First-principles data

compound, space group, functional, mean linear thermal expansion from 300 to 800 K [10⁻⁶/K]
HfVF₆, Fm3̄m, "PET-OMat corrected by r2SCAN, by classical dynamics", -3.8